DFT results

| formula | space group | theory | result |
|---|---|---|---|
| Au | Im-3m | SevenNet-0 (machine-learned potential) | cell volume V (2 atoms) 36.54 Å³ |
| cubic perovskite KPbBr3 | - | GGA-PBEsol | volume of the conventional unit cell (Z = 1) 201.5 Å³ |
| Fr2NaLaBr6 | Fm-3m | r2SCAN+rVV10 | cell volume 1521 Å³; number of formula units Z 4 |
| Sr2Eu(PO4)2 | R-3m | r2SCAN+rVV10 | unit cell volume (hexagonal axes) 491.0 Å³; number of atoms in the cell 39 |
| BaNiZn | P-6m2 | r²SCAN | unit cell volume 73.93 Å³; number of atoms in the cell 3; volume per atom 24.64 Å³ |
| Y3Au2Ag3 | P-62m | r²SCAN | unit cell volume 181.1 Å³; number of atoms in the cell 8; volume per atom 22.64 Å³ |
| KHS | R3m | GGA-PBE | unit cell volume (hexagonal axes, Z = 3) 217.3 Å³ |
| ZrTiCoSi2 | I-4m2 | PET-OMat-S (machine-learned potential) | volume of the unit cell (Z = 2) 152.9 Å³ |
| TiRhGe | P-62m | r²SCAN | conventional cell volume 135.6 Å³; number of formula units Z 3; volume per atom 15.07 Å³ |
| Tl5LaS4 | C2/m | r2SCAN+rVV10 | volume of the conventional unit cell 586.4 Å³; number of formula units Z 2; volume per atom 29.32 Å³ |
| Nb3Al5 | P4/mmm | GGA-PBEsol | cell volume V 128.5 Å³; number of formula units Z 1; volume per atom 16.07 Å³ |
| In2Al2AsPSb2 | Pm | SevenNet-l3i5+D3(BJ) (machine-learned potential) | volume of the unit cell 225.5 Å³; number of atoms in the cell 8 |
| K3SbS4 | Cmc21 | r²SCAN | volume of the unit cell 942.4 Å³; number of formula units Z 4 |
| TaV2Ni6Mg3 | Cmmm | GGA-PBEsol | unit cell volume (24 atoms) 309.8 Å³; volume per atom 12.91 Å³ |
| RbNa2LiSc4O8 | P63/mmc | HSE | cell volume V 383.4 Å³; number of atoms in the cell 32 |
| ScZrGe4 | F-43m | r2SCAN-L | unit cell volume (24 atoms) 451.3 Å³ |
| Ti4Ga5Al | P4/m | r²SCAN | cell volume 155.9 Å³; number of formula units Z 1 |
| 2H-WTe2 | - | r2SCAN+rVV10 | cell volume V 154.7 Å³; number of atoms in the cell 6 |
| Nd2PdSb4 | P-4m2 | r2SCAN+rVV10 | cell volume 190.1 Å³; number of formula units Z 1 |
| TiSi3O8 | C2 | SevenNet-l3i5 (machine-learned potential) | unit cell volume (Z = 2) 426.1 Å³ |
| NaLiGeS3 | Cc | r2SCAN+rVV10 | volume of the conventional unit cell 535.0 Å³; number of atoms in the cell 24 |
| CsH2PO4 | Fdd2 | r²SCAN | cell volume 941.5 Å³; number of formula units Z 8 |
| Y2PdTe | R-3m | GGA-PBEsol | unit cell volume (hexagonal axes, 12 atoms) 312.6 Å³ |
| SrCuGaN | P4/nmm | r²SCAN | volume of the conventional unit cell 137.2 Å³; number of formula units Z 2; volume per atom 17.15 Å³ |